First-principles data

NaV(SO4)2 (space group C2/m) / r²SCAN+U / size of the V NMR quadrupolar coupling CQ 9.31 MHz / maximum vanadium nuclear quadrupole resonance (NQR) frequency 1.82 MHz / electric field gradient Vzz at S -3.08 ×10²¹ V/m² / asymmetry parameter η of the S EFG tensor 0.06 / size of the S NMR quadrupolar coupling CQ 5.17 MHz / maximum sulfur nuclear quadrupole resonance (NQR) frequency 2.59 MHz